compound & space group & theory & adsorption energy of whole H2S in r2SCAN [eV] \\
\hline
L12 Pt3In(111) surface & No. 221 & r2SCAN meta-GGA & -0.67 \\